DFT results

We ran DFT-r2SCAN on La5 Pb3 Zn1 (space group P6₃/mcm) and found that its cell volume V (Z = 2) is 582.5 Å³.

When KNaTiO3 (space group C2/c) is calculated with r2SCAN+rVV10, the volume of the conventional unit cell is 336.2 Å³, the number of formula units Z is 4 and the volume per atom is 14.01 Å³.

When LiGaSnF6 (space group Pc) is calculated with DFT-PBEsol, the unit cell volume is 244.1 Å³, the number of atoms in the cell is 18 and the volume per atom is 13.56 Å³.

We ran DFT-r2SCAN on In1 Ni1 Sm1 (space group P-62m) and found that its unit cell volume (Z = 3) is 186.8 Å³.

We ran DFT-r2SCAN on YPd5Ge (space group P4/mmm) and found that its volume of the unit cell is 117.5 Å³ and its number of formula units Z is 1.

We ran rev-vdW-DF2 on Au1 Pd1 Rh1 Zr1 (space group Pmmm) and found that its cell volume (4 atoms) is 65.70 Å³.

When Ag4 Ga1 (space group I4/m) is calculated with DFT-r2SCAN, the cell volume V (Z = 2) is 170.2 Å³.

When Ag1 Cu1 In1 S4 Tl1 (space group I-4) is calculated with DFT-HSE06, the unit-cell volume is 375.3 Å³ and the number of atoms in the cell is 16.

We ran DFT (LDA) on BaSrTi₂O₆ (BST50) (space group Fm-3m) and found that its unit-cell volume is 476.7 Å³, its number of atoms in the cell is 40 and its volume per atom is 11.92 Å³.

When Ba1 O6 Pt1 Te1 (space group P312) is calculated with r2SCAN+rVV10, the volume of the conventional unit cell is 137.8 Å³ and the number of atoms in the cell is 9.

When B6 Er1 Ho2 (space group P6/mmm) is calculated with r2SCAN+rVV10, the conventional cell volume (Z = 1) is 105.8 Å³.

We ran DFT-r2SCAN on Mg3 Te4 Zn1 (space group I-42m) and found that its unit cell volume is 519.2 Å³ and its number of atoms in the cell is 16.

We ran DFT-PBEsol on Mg1 Te2 Zn1 (space group Pmn2₁) and found that its cell volume is 244.7 Å³, its number of formula units Z is 2 and its volume per atom is 30.58 Å³.

We ran DFT-PBE on Dy2CrC2 (space group P42/mnm) and found that its conventional cell volume (20 atoms) is 301.2 Å³ and its volume per atom is 15.06 Å³.

When rock-salt SnS (space group Fm-3m) is calculated with DFT-r2SCAN, the unit cell volume (8 atoms) is 196.1 Å³.

When Al3 Pt1 Y4 (space group Pmm2) is calculated with DFT-r2SCAN, the conventional cell volume (Z = 1) is 193.2 Å³ and the volume per atom is 24.15 Å³.

When C16 Fe1 Ti15 (space group Im-3m) is calculated with DFT-r2SCAN, the unit-cell volume (64 atoms) is 641.9 Å³.

When O8 Rb4 Th3 (space group R-3m) is calculated with DFT-PBE, the unit cell volume (hexagonal axes, Z = 3) is 942.8 Å³ and the volume per atom is 20.95 Å³.

When Al1 As1 Ga4 P4 (space group Imm2) is calculated with DFT-r2SCAN, the volume of the conventional unit cell (20 atoms) is 415.3 Å³.

When MgP₄ (magnesium tetraphosphide) (space group P2₁/c) is calculated with DFT-r2SCAN, the volume of the unit cell (Z = 6) is 591.3 Å³.

We ran vdW-DF-cx on Ba6 Na4 Rb2 Sr3 Te12 (space group P4/mmm) and found that its conventional cell volume is 1044 Å³ and its number of atoms in the cell is 27.

When Al1 Nb1 Ni1 (space group F-43m) is calculated with DFT-PBEsol, the unit cell volume is 186.9 Å³, the number of formula units Z is 4 and the volume per atom is 15.58 Å³.

We ran r2SCAN+rVV10 on Cr2 Ru1 Sb6 (space group P2₁/c) and found that its volume of the unit cell (18 atoms) is 400.3 Å³.

When Rb3CeNb2O8 (space group P-3m1) is calculated with r2SCAN+U, the unit cell volume (14 atoms) is 275.2 Å³.